Computed values

crystal; space group; method; CIE 1976 lightness; a* (CIELAB colour); b* value; C*_ab
In₆Bi; R3̄; r²SCAN; 94; 0.00; 0.00; 1
Au7Zn3Ga; C2/m; r²SCAN; 91; -1; 4; 4
Pd5CuGa6; Cmmm; r²SCAN; 81; -1; 8; 8
Cu₃RuS₄; I4̄2m; r²SCAN; 83; -1; 11; 11
YRhAg₂; P4/mmm; r²SCAN; 81; 1; 3; 3
Ba₅AuZn₄; P4/mmm; r²SCAN; 79; -5; -5; 7
Y2RuZn3; R-3m; r²SCAN; 79; 0.00; -2; 2
HfNbMn₂; P4/mmm; r²SCAN; 84; -3; 1; 3
CaPtAgGa₂; P4/nmm; r²SCAN; 86; -2; 5; 5
Ca2Pd4GaSb3; P-4m2; r²SCAN; 80; -3; 29; 29
ZnAl₂; I4/mmm; r²SCAN; 93; -3; -3; 4
SrNi₆As₂; P4/mmm; r²SCAN; 80; 1; 10; 10
ZrSiAs2; Pm; r²SCAN; 78; -3; 2; 4
Y₄Ru₃Rh; Pmmm; r²SCAN; 72; 1; 9; 9
W₂CrMn₃; R3̄m; r²SCAN; 81; 0.00; 1; 1
SrIr₂Si₂; P4/nmm; r²SCAN; 76; 6; 4; 7
MgBi2; I4/mmm; r2SCAN+rVV10; 85; 3; 5; 5
Ti₂WIn; P4/mmm; r²SCAN; 78; -3; 2; 3
Zr₄AlC₂Bi; P6̄m2; r²SCAN; 76; -2; 10; 11
MgCrIn5; P4/mmm; r²SCAN; 88; 1; -1; 1
CaNiZn; Pnma; r²SCAN; 84; 1; 5; 5
Ca₆IrPt; P3̄1c; r²SCAN; 79; -1; 10; 10
quaternary Heusler TaFeCoAl; -; r²SCAN; 75; 0.00; -5; 5
ordered BaMg₁.₅Zn₀.₅; R3̄m; r²SCAN; 83; 0.00; 11; 11